{"compound": "monoclinic Ga3BN4", "space_group": "Cm, No. 8", "method": "r²SCAN", "electronic permittivity": 5.39, "lowest optical vibration at Γ [cm⁻¹]": -175, "highest vibration at Γ, with the longitudinal shift [cm⁻¹]": 954}
{"compound": "CdTe(110) [F-43m] on top of BAs(110) [F-43m]", "method": "r2SCAN+rVV10", "work of separation [J/m²]": 0.727, "shortest distance across [Å]": 2.38, "interface dipole [eV]": -0.739}